DFT results

NbSeCl (space group R3m) by r2SCAN meta-GGA => unit cell volume (hexagonal axes) 197.7 Å³, number of formula units Z 3